Computed values

Formula	Space group	Case	Method	Remark	Result
orthorhombic Ta2Pt3Se8	Pbam, No. 55	Va_{Pt} defect, site 2a at 0 0 0	r2SCAN with HSE06 band edges	further charges may be stable	E(-/2-) - E_VBM 0.93 eV; E_CBM - E(-/2-) 0.24 eV
wadeite (K2ZrSi3O9)	-	vanadium-for-Zr substitution	DD-RSH-CAM	-	E(+/0) - E_VBM 2.08 eV; donor ionization energy (+/0) 7.05 eV; acceptor ionization energy (0/-) 4.15 eV; E_CBM - E(0/-) 4.98 eV; E(-/2-) - E_VBM 7.66 eV; E_CBM - E(-/2-) 1.46 eV
orthorhombic InGaN2	Pmc2_1, No. 26	Fe_{Ga} defect	r2SCAN with HSE06 band edges	-	E(2+/+) - E_VBM 0.21 eV; E_CBM - E(2+/+) 1.37 eV; E(+/0) - E_VBM 0.55 eV; donor ionization energy (+/0) 1.04 eV
CaZn2Sb2	P-3m1	Li on Ca's site	HSE06	-	acceptor ionization energy (0/-) 0.00 eV; E_CBM - E(0/-) 0.50 eV